Rb3Nb(O2)4 [I-42m, No. 121] by r2SCANh => computed energy gap 4.3 eV